First-principles data

YAuIn2 (space group I4/mmm) was studied in r2SCAN, where its nearest neighbours (Au–In) equals 2.93 Å, its nearest neighbours (Y–Au) equals 3.04 Å and its nearest neighbours (Y–In) equals 3.24 Å.
MgCuP (space group P63mc) was studied in r2SCAN, where its nearest neighbours (Cu–P) equals 2.37 Å and its nearest neighbours (Mg–P) equals 2.63 Å.
Within r²SCAN+rVV10, CsGdTe4 (space group P4/nbm) is found to have a nearest neighbours (Te–Te) of 2.80 Å, a nearest neighbours (Gd–Te) of 3.22 Å and a nearest neighbours (Cs–Te) of 3.90 Å.
Ba6Bi2P (space group P2_1/c) was studied in r²SCAN+rVV10, where its nearest neighbours (Ba–P) equals 3.06 Å and its nearest neighbours (Ba–Bi) equals 3.55 Å.